According to DFT (r2SCAN), intermetallic TiAuIn (P6_3/mmc) has a real part of the dielectric function at 633 nm of 2.7 and an imaginary part of the dielectric function at 633 nm of 21. According to DFT (r2SCAN), intermetallic HfZrNi4Ga2 (P-6m2) has a real part of the dielectric function at 633 nm of 4.7 and an imaginary part of the dielectric function at 633 nm of 12.